{"compound": "Y2GeI2", "space_group": "R-3m", "method": "DEVSIM, from AMSET on HSE06's bands", "remark": "with a gap too narrow to bar tunnelling", "on-state current of the n-type transistor [μA/μm]": 655}